| Crystal | Symmetry | Case | Theory | Remark | Result | experiment |
|---|---|---|---|---|---|---|
| Ca3P4 | Fdd2 | - | HSE | - | calculated direct band gap 1.73 eV; calculated SOC-corrected band gap 1.47 eV | - |
| Ag4Mg2Sr | I4/mmm | - | BLYP | doubtful | density of states within about 0.2 eV of the Fermi energy 0.337 states/eV per atom | - |
| Li3MnO6Pt | C2 | - | HSE | - | calculated band-gap energy 0.74 eV | - |
| a-SiAlON (37 at.% Si, 1.9 at.% Al, 29.3 at.% O and 31.7 at.% N) | - | - | r2SCAN+rVV10 | a learned potential made the glass | harmonic cV at 100 K 0.195 kJ/(kg K); harmonic cV at 150 K 0.348 kJ/(kg K); harmonic cV at 200 K 0.485 kJ/(kg K); harmonic cV at 250 K 0.605 kJ/(kg K); harmonic cV at room temperature 0.706 kJ/(kg K); harmonic cV at 400 K 0.860 kJ/(kg K) | - |
| Hf2NpSe6 | C2/m | - | r2SCAN+rVV10 | - | average Bader volume of Np 19.9 Å3; average Bader volume of Hf 13.2 Å3; average Bader volume of Se 33.4 Å3 | - |
| La4PS3 | I4/mmm | - | r²SCAN | - | volume 26.1 Å³/atom | - |
| NaO6PuSr2 | P21/c | - | r²SCAN | - | maximum phonon wavenumber 705 cm^-1; arithmetic mean of the phonon frequencies 290 cm^-1; Debye temperature ΘD based on the mean phonon frequency ⟨ω⟩ 555 K; largest gap in the phonon spectrum 31 cm^-1; zero-point energy (ZPE) 53.8 meV per atom; specific isochoric heat capacity cv at T = 298 K 0.383 kJ/(kg K) | - |
| Cr5Ta3 | P4/mmm | in the unit cell of V3Cr5 | BEEF-vdW | - | density of states within about 0.2 eV of the Fermi energy 0.561 states/eV per atom | - |
| AuPtSr2 | P4/mmm | - | r²SCAN | - | ε′(633 nm) 0.53; imaginary part of the relative permittivity at 633 nm 15 | - |
| Na2Mn(SeO4)2·2H2O | P21/c | - | r2SCAN+U | - | average spin moment per Mn atom including induced moments 5 μB | - |
| Ag2RuSc8 | C2/m | - | r²SCAN | - | compression modulus 71 GPa | - |
| Br6Rb2Ru | Fm-3m | - | HSE | - | calculated direct band gap 1.62 eV | - |
| Ga3Ge2PtY3 | P-62m | - | r²SCAN | - | reflectivity at 450 nm 58 %; reflectivity at 550 nm 50 %; reflectivity at 633 nm 52 %; reflectivity at 650 nm 52 % | - |
| C7H5CuN4S | P21/c | - | r2SCAN+rVV10 | - | energy above the convex hull 295 meV per atom; atomisation energy per atom 5.00 eV per atom; ρ_calc 2.03 g/cm3 | - |
| MgZnSe2 | P3m1 | holes | r2SCAN + spin-orbit coupling | - | maximum power factor per unit relaxation time (PF/τ) at room temperature 7.8 ×10¹⁰ W/(m K² s); maximum power factor per unit relaxation time (PF/τ) at 600 K 22 ×10¹⁰ W/(m K² s); maximum power factor per unit relaxation time (PF/τ) at 900 K 42 ×10¹⁰ W/(m K² s) | - |
| Sc4C2AsS | P-6m2 | - | r²SCAN | - | compression modulus 126 GPa | - |
| C3NTi4 | Pm-3m | - | r²SCAN | - | volume 9.9 Å³/atom | - |
| C6H12Ga4O18P6 | P-1 | - | r2SCAN+rVV10 | - | hole mass along an axis tilted 20° from [111] 5.9 m_e; hole mass along an axis tilted 6° from [01−1] 9.2 m_e; hole eff. mass (30° from a) 20 m_e | - |
| MgO | Pm-3m | - | r²SCAN | - | εs 92.6 | MgO (periclase, Fm-3m): static permittivity 9.8 |
| double perovskite Ca2O6SbSc | - | Vac_Sc | r2SCAN with HSE06 band edges | further charges may be stable | unpaired-spin count for q = +3 0.00; unpaired-spin count for q = +1 0.00; unpaired-spin count for q = -2 1; unpaired-spin count for q = -3 0.00 | - |
| C13H14N2O3 | P-1 | - | r2SCAN+rVV10 shifted to the HSE06 gap | - | calculated energy difference ΔE (absorption onset minus band gap) 0.00 eV; direct absorption onset at α = 10 μm⁻¹ 3.13 eV; optical absorption coefficient for vertical transitions at a wavelength of 589 nm 0.00 per μm; ideal solar conversion efficiency of a 0.5 micron thick PV cell without phonon-assisted absorption 3.3 % | - |
| Nb8In | I4/mmm | - | r²SCAN | - | Drude plasma frequency 4.5 eV; rms Fermi velocity √⟨v_F²⟩ 0.38 ×10⁶ m/s; electronic density of states N(EF) for both spin directions 1.01 per eV per atom; λep 1.00; transport e-ph coupling strength (λtr) 0.95; phonon energy ħω where cumulative λtr(ω) reaches λtr/2 15 meV | - |
| Y2CoC | Immm | - | r2SCAN+rVV10 | - | largest sphere-integrated spin magnetic moment 1.10 μB | - |
| NiP2Zr | P4/nmm | - | r²SCAN | - | EFG Vzz (Zr) -0.73 ×10²¹ V/m²; EFG asymmetry parameter η at the Zr site 0.00; magnitude of CQ(Zr) 3.11 MHz; max. NQR freq. (Zr) 0.934 MHz; EFG Vzz (Ni) 2.78 ×10²¹ V/m²; EFG asymmetry parameter η at the Ni site 0.00 | - |
| AsCa2 | R-3m | - | rev-vdW-DF2 | - | total magnetic moment per atom 0.00 Bohr magnetons per atom | - |
| Ag3GeSr | P4/nmm | - | r²SCAN | - | ħω_p 4.11 eV; RMS Fermi velocity 5.75 ×10⁵ m/s; resistivity–mean free path product (ρλ) 18.6 ×10⁻¹⁶ Ω m²; smallest principal plasma frequency 3.39 eV; ωp,max 5.25 eV; best-axis ρλ 12.0 ×10⁻¹⁶ Ω m² | - |
| BaCaCuLa2 | P4/mmm | - | HSE | - | calculated band-gap energy 0.00 eV | - |
| FO3SeY | P-1 | - | r²SCAN | - | hole mass 8° off the bc-plane normal 1.1 m_e; hole mass along an axis tilted 20° from [011] 3.2 m_e; hole mass along an axis tilted 14° from [01−1] 14 m_e | - |
| hexagonal MoTe2(0001) on top of rhombohedral Sr3P2O8(0001) | - | - | r2SCAN+rVV10 | - | work of separation W_sep 0.32 J m⁻²; minimum interfacial distance 3.40 Å; interfacial dipole energy 0.40 eV | - |
| MoNbAl6 | Cmmm | - | GGA-PBEsol | - | volume 15.2 Å³/atom | - |
| CoFe14Mn | Cmmm | - | r2SCAN + spin-orbit coupling | - | orbital moment per Co atom (M ∥ c) 0.066 μB | - |
| CuHg2InS4 | Pmn21 | Vac_Cu, at the allowed chemical potentials that minimize its formation energy | r2SCAN with HSE06 band edges | - | defect formation energy E^f for a mid-gap Fermi level 0.73 eV | - |